Computed values

Formula; Space group; System; Theory; Result
monoclinic PtMn2S6; C2/m, #12; at 600 kelvin; r2SCAN+rVV10; "lattice thermal conductivity along the a axis within a single 100 nm grain 4.0 W/m-K; grain-interior phonon thermal conductivity parallel to b at 100 nm grain size 19 W/m-K; intragrain lattice thermal conductivity along c for a grain size of 100 nm 3.2 W/m-K"
rhombohedral BiLi2CsBr6; R-3, #148; -; r2SCAN meta-GGA; volume per atom 37 Å³ per atom